{"formula": "monoclinic MoReS₄", "sg": "Cm", "case": "2D form, 2 ML", "xc": "PBE+D3(BJ)", "energy of cleavage [J m⁻²]": 0.6}
{"formula": "orthorhombic Ni(OH)₂", "sg": "Pmn2₁", "xc": "r²SCAN+U+rVV10", "maximum altermagnetic splitting ΔE_max [eV]": 0.46, "average AM spin splitting [eV]": 0.065, "energy by which the lowest altermagnetic ordering is favored over its best non-AM competitor [meV per magnetic atom]": 4.5}
{"formula": "Li7TlSn", "sg": "Imma", "xc": "r2SCAN", "calculated bandgap energy [eV]": 0.0}
{"formula": "orthorhombic La₂NCl₃", "sg": "Ibam", "xc": "r2SCAN", "magnetic moment per atom [μ_B/atom]": 0.0}